| crystal | space group | system | expt. | method | remark | result |
|---|---|---|---|---|---|---|
| orthorhombic MgCu4O3 | Pmm2, #25 | - | - | r2SCAN | the magnetic order is undecided | net magnetic moment μ 0.01 μB per atom |
| monoclinic MnGe2I6 | C2/m, #12 | cell parameters taken from MgGe2I6 | - | r²SCAN+rVV10 | - | lowest Γ-point phonon frequency excluding acoustic modes (imaginary reported as negative) 37.89 cm⁻¹ |
| cubic ZnPdY4 | F-43m, #216 | - | - | r2SCAN | - | spectral reflectance R(λ) at 450 nm 59 %; spectral reflectance R(λ) at 550 nm 56 %; spectral reflectance R(λ) at 633 nm 55 %; spectral reflectance R(λ) at 650 nm 55 % |
| chalcopyrite AlCuTe2 | - | -1.5% (001) biaxial strain | unstrained AlCuTe2 (chalcopyrite, I-42d): band gap 2.06 eV (300 K) | B3LYP | - | theoretical band-gap energy 2.59 eV |
| C10H14DyN3O10 | P-1 | - | - | r²SCAN+rVV10 | - | average volume per atom 9.9 Å^3/atom |
| trigonal BaGeTeO6 | P312, #149 | Vac_Te defect | - | DD-RSH-CAM | - | (3+/2+) CTL above the VBM 1.77 eV; (3+/2+) CTL below the CBM 5.28 eV; (2+/+) CTL above the VBM 3.63 eV; (2+/+) CTL below the CBM 3.42 eV; (−/2−) CTL above the VBM 5.08 eV; (−/2−) CTL below the CBM 1.98 eV |
| cubic AlP | - | at T = 600 K | - | r2SCAN | - | ω at 50% κph accumulation 114 cm⁻¹; ω at 90% κph accumulation 212 cm⁻¹ |
| tetragonal NbTaTi2Ge4As4 | I4mm, #107 | - | - | PET-MAD-S 1.6 (machine-learned potential) | - | aggregate shear-wave velocity VS 3.135 km/s; Debye temperature from elastic constants 403.0 K |
| orthorhombic ordered Ba0.75Sr0.25S | Cmmm, #65 | at T = 300 K | - | r²SCAN+rVV10 | - | median mean free path Λ of thermal energy carriers 98 nm; median vg of heat-carrying phonons 2.1 km/s; thermal-conductivity-weighted median phonon lifetime 34 ps |
| monoclinic SnIn2Ba2 | C2/m, #12 | - | - | r2SCAN | - | enthalpy of formation -0.64 eV per atom |
| 6H-ZnS | - | - | band gap 3.84 eV (6H) | HSE06 | - | theoretical band-gap energy 3.34 eV |
| Li3LaBi2 | P-3m1 | - | - | r2SCAN | - | Frohlich constant for electrons 0.540; polaron binding energy E_pol (electron) 12 meV; electron polaron effective mass 0.35 mₑ; hole polaron coupling constant (Froehlich alpha) 0.722; binding energy of the hole polaron 15 meV; polaron effective mass mp* (holes) 0.47 mₑ |
| ordered Ta2W0.5Mo0.5 | - | slab model of the (110) surface, thickness of about 9 Å, with substitution of the outermost W by Ti | - | PBEsol | - | mean density of states in a window of roughly ±0.2 eV centred on EF 1.076 states/eV per atom |
| cubic ordered Ga0.875Al0.125P | F-43m, #216 | Cu_Ga defect | - | the study of a defect (r²SCAN, against HSE06's band edges, with one trapped carrier's self-interaction removed) | - | E_form (mid-gap Fermi level, growth conditions favoring the defect) 0.91 eV; defect formation energy E_f (most stable site, EF at mid-gap, growth conditions favoring the defect) 0.91 eV |
| orthorhombic Ta2CaO6 | - | positive charge carriers (holes) | - | HSE06 + spin-orbit coupling | The holes are so heavy that they may hop rather than move in bands, which the calculation assumes | Seebeck coefficient at 300 K and a carrier concentration of 1e+18 cm⁻³ 744 uV/K; Seebeck coefficient at 300 K and a carrier concentration of 1e+19 cm⁻³ 546 uV/K; Seebeck coefficient at 300 K and a carrier concentration of 1e+20 cm⁻³ 350 uV/K; Seebeck coefficient at 300 K and a carrier concentration of 1e+21 cm⁻³ 165 uV/K |
| monoclinic NbLiO3 | C2/c, #15 | - | - | r2SCAN | - | ΔE(VB1–VB2) 0.05 eV |